Within r2SCAN, the Ir 4f core level of A15 V3Ir (reference: iridium, in space group 225) is found to have a binding energy from the Fermi level of 60.80 eV, a binding energy shift of 0.00 eV, an initial state part of the shift of -0.21 eV and a screening part of the shift of 0.21 eV.
Within r2SCAN, the Ge 3d core level of Sc5Ge4 in Pnma (reference: germanium, in space group 227) is found to have a binding energy from the Fermi level of 27.96 eV, a binding energy shift of -1.40 eV, an initial state part of the shift of -1.14 eV and a screening part of the shift of -0.26 eV.
The Mo 3d core level of Cr3Si-type Mo3Pt (reference: molybdenum, in space group 229) was studied in r2SCAN, where its binding energy from the Fermi level equals 227.52 eV, its binding energy shift equals -0.38 eV, its initial state part of the shift equals -0.14 eV and its screening part of the shift equals -0.24 eV.
The Al 2p3/2 core level of AlB2 in P6/mmm was studied in HSE06, where its binding energy from the Fermi level equals 74.22 eV.
The Ni 2p core level of Ni2B in I4/mcm (reference: NiAl, in space group 221) was studied in r2SCAN, where its binding energy from the Fermi level equals 852.63 eV, its binding energy shift equals -0.17 eV, its initial state part of the shift equals 0.08 eV and its screening part of the shift equals -0.25 eV.
Within HSE06, the C 1s core level of Ta4AlC2 in Cmcm is found to have a binding energy from the Fermi level of 282.71 eV.
Within HSE06, the Sn 3d5/2 core level of Ta3Sn in Pm-3n is found to have a binding energy from the Fermi level of 481.77 eV.
The Se 3d core level of ordered GeTe0.5Se0.5 in Pm (reference: 2H-NbSe2, in space group 194) was studied in r2SCAN, where its binding energy from the Fermi level equals 54.64 eV, its binding energy shift equals 1.54 eV, its initial state part of the shift equals 1.31 eV and its screening part of the shift equals 0.23 eV.
The Se 3d core level of MoSb2Se in P21/c (reference: 2H-NbSe2, in space group 194) was studied in r2SCAN, where its binding energy from the Fermi level equals 54.41 eV, its binding energy shift equals 1.31 eV, its initial state part of the shift equals 1.17 eV and its screening part of the shift equals 0.14 eV.
The Mo 3d core level of Mo2CoB2 in Immm (reference: molybdenum, in space group 229) was studied in r2SCAN, where its binding energy from the Fermi level equals 227.97 eV, its binding energy shift equals 0.07 eV, its initial state part of the shift equals 0.14 eV and its screening part of the shift equals -0.07 eV.
Within r2SCAN, the Nb 3d core level of Sc2Nb3Ge4 in Pnma (reference: niobium, in space group 229) is found to have a binding energy from the Fermi level of 202.93 eV, a binding energy shift of 0.63 eV, an initial state part of the shift of 0.65 eV and a screening part of the shift of -0.02 eV.
Within r2SCAN, the Mn 2p core level of Mn2Co21B6 in Fm-3m (reference: ferromagnetic MnP, in space group 62) is found to have a binding energy from the Fermi level of 638.31 eV, a binding energy shift of -0.39 eV, an initial state part of the shift of -1.13 eV and a screening part of the shift of 0.74 eV.
The B 1s core level of Nb5B6 in Cmmm (reference: ZrB2, in space group 191) was studied in r2SCAN, where its binding energy from the Fermi level equals 188.07 eV, its binding energy shift equals 0.17 eV, its initial state part of the shift equals 0.33 eV and its screening part of the shift equals -0.16 eV.